MnMo7 (P4/mmm), +1.6% biaxial strain in the (100) plane by DFT-PBEsol → lattice parameter c 6.273 Å, crystallographic density D_x 10.01 g/cm³, average distance from each atom to its closest neighbor 2.667 Å, shortest Mn nearest-neighbour distance 2.663 Å, longest Mn bond length in the first coordination shell 2.720 Å, strain perpendicular to the (100) plane -1.431 %
rhombohedral BaF₆Pb (R3̄m) by DFT-HSE06 → computed band gap 5.43 eV